Calculated properties

NpIn2TlI6 (R3, No. 146) was studied in r²SCAN+U, where its nearest neighbours (Np–I) equals 3.12 Å, its nearest neighbours (In–I) equals 3.44 Å and its nearest neighbours (Tl–I) equals 3.46 Å. Within r²SCAN, SnCa2O2S2 (C2/m, No. 12) is found to have a nearest neighbours (Sn–O) of 2.00 Å, a nearest neighbours (Ca–O) of 2.27 Å and a nearest neighbours (Sn–S) of 2.61 Å. Y2Mo4Cu3C3 (C2/c) was studied in r²SCAN, where its nearest neighbours (Mo–C) equals 2.07 Å, its nearest neighbours (Y–C) equals 2.47 Å and its nearest neighbours (Cu–Cu) equals 2.71 Å. LiEuLuSe3 (C2/m) was studied in r²SCAN, where its nearest neighbours (Li–Se) equals 2.58 Å, its nearest neighbours (Lu–Se) equals 2.79 Å and its nearest neighbours (Eu–Se) equals 3.04 Å.